DFT results

r2SCAN with HSE06 band edges run on lithium hexathiohypodiphosphate in P-3m1, trigonal, Br(S) defect, Wyckoff 6i, x = 0.23, y = 0.77, z = 0.24, growth conditions giving the defect its lowest formation energy finished: charge-state +1 formation energy (EF at the VB maximum) = -0.24 eV, charge-state 0 formation energy (EF at the VB maximum) = 1.69 eV, charge-state -1 formation energy (EF at the VB maximum) = 4.02 eV